We ran PET-OMat-S (machine-learned potential) on intermetallic Cu2AgSn in P-6m2, hexagonal and found that its lowest optical phonon frequency at Γ (imaginary shown as negative) is 96.56 cm^-1.